r2SCAN meta-GGA run on YSc2Ir (#62) finished: on-site magnetic moment m_Sc = 0.05 Bohr magnetons
r2SCAN+rVV10 run on Ca2BrCl3 (#12) finished: mean Ca Bader volume = 13.4 Å^3, mean Br Bader volume = 39.3 Å^3, mean Cl Bader volume = 33.8 Å^3
r2SCAN shifted to the HSE06 gap run on K2NaV5O14·5H2O (P-1) finished: n∞ = 1.93, ε_inf = 3.71, RI at 589 nm = 2.00, long-wavelength birefringence = 0.031, birefringence at a wavelength of 589 nm = 0.038, νd = 17
r2SCAN+rVV10 run on Y3ZrN4 (#166) finished: magnetization M = 0.00 μ_B/atom
r2SCAN+rVV10 with HSE06 band edges run on alpha-Bi2Se3, bismuth antisite on the selenium site (Bi_Se), 6c site at fractional coordinates (0, 0, 0.21), growth optimized for forming this defect finished: formation energy (EF = Eg/2) = 0.68 eV
r2SCAN+rVV10 run on RhPtSb (#62) finished: volume per atom = 16.9 A^3/atom
r2SCAN+U run on K2NaVOF5 (#107) finished: energy above the convex hull = 0.0 meV/atom, density ρ = 3.11 g cm⁻³
r2SCAN meta-GGA run on Zn2Ge3O8 (#212) finished: static dielectric constant = 9.6
r2SCAN meta-GGA run on Zr2As2TeSe (#44) finished: D(EF) = 0.068 per eV per atom
r2SCAN meta-GGA run on UCm2N4 (#55) finished: hole effective mass along the b axis = 1.4 m0, hole eff. mass (a direction) = 1.5 m0, c-axis hole mass mh,c = 2.2 m0
r2SCAN meta-GGA run on TiMoSi4 (#12) finished: volume-specific absorption cross-section σ_abs/V of a small sphere in H₂O (400–700 nm) = 9.6 μm²/μm³, volume-specific absorption cross-section σ_abs/V of a small sphere in H₂O (700–1350 nm) = 5.8 μm²/μm³
r2SCAN meta-GGA run on BaAs2O6 (C2/c), +1.5% uniaxial strain along [001], other dimensions held (remark: doubtful) finished: mh* (harmonic average over directions) = 2.125 m0